Simulation summary

Compound & Symmetry & Functional & Remark & Result \\
\hline
tetragonal VRuMn$_{2}$ & P4/mmm, no. 123 & TM & not the ground state; doubtful & unit cell volume 49.99 Å³; number of formula units Z 1; volume per atom 12.50 Å³ \\
Ga5N3As2 & C2 & MS-PBEl & - & cell volume V 307.0 Å³; number of atoms in the cell 20 \\
monoclinic Te$_{2}$GeO$_{6}$ & P2$_{1}$/c, no. 14 & PET-OMAD-S (machine-learned potential) & - & cell volume 260.8 Å³; number of formula units Z 2; volume per atom 14.49 Å³ \\
tetragonal Ba$_{2}$AgIn$_{7}$ & P$\bar{4}$m2, no. 115 & PET-OMAD-S (machine-learned potential) & - & unit cell volume 282.6 Å³; number of atoms in the cell 10 \\
cubic Zn$_{4}$Te$_{3}$S & P$\bar{4}$3m, no. 215 & PET-OMAD-S (machine-learned potential) & - & volume of the conventional unit cell 205.1 Å³; number of formula units Z 1 \\
rhombohedral Ga$_{3}$B$_{2}$NAs$_{4}$ & R3m, no. 160 & MACE-MPA-0 (machine-learned potential) & - & cell volume (hexagonal axes, 30 atoms) 519.9 Å³ \\
monoclinic PaVO$_{5}$ & C2/c, no. 15 & DFT-r2SCAN & - & volume of the unit cell (28 atoms) 477.4 Å³ \\
orthorhombic ScPtP & Pnma, no. 62 & DFT-r2SCAN & - & cell volume 189.5 Å³; number of atoms in the cell 12; volume per atom 15.79 Å³ \\
tetragonal Nb$_{2}$Ru$_{3}$In & P4/mmm, no. 123 & PET-MAD-S 1.6 (machine-learned potential) & - & unit cell volume 97.89 Å³; number of atoms in the cell 6 \\
tetragonal Ca$_{2}$ZnH$_{6}$ & I4/mmm, no. 139 & PET-OMAD-S (machine-learned potential) & - & volume of the unit cell 173.1 Å³; number of formula units Z 2 \\
rhombohedral Co$_{5}$PdFe$_{2}$ & R3m, no. 160 & DFT-PBEsol & - & volume of the conventional unit cell (hexagonal axes) 271.0 Å³; number of formula units Z 3 \\
tetragonal LiCaPdF$_{6}$ & P4$_{2}$nm, no. 102 & DFT-r2SCAN & - & conventional cell volume 234.9 Å³; number of formula units Z 2 \\